Crystal & Space group & Theory & Remark & e21 coefficient [C/m2] & e22 coefficient [C/m2] & e23 coefficient [C/m2] & e24 coefficient [C/m2] & e25 coefficient [C/m2] & e26 coefficient [C/m2] \\
\hline
triclinic InSe$_3$ & P1 & r2SCAN+rVV10 and r2SCAN & signs depend on the cell's orientation & -0.01 & -0.19 & 0.09 & -0.08 & -0.10 & -0.13 \\